Computed values

SrWO4 [I41/amd, #141] was studied in DFT (PBEsol), where its E_form equals -2.67 eV atom⁻¹. Experimentally, SrWO4 (tetragonal, I41/a) has a formation enthalpy of -1639.7 kJ/mol (298 K).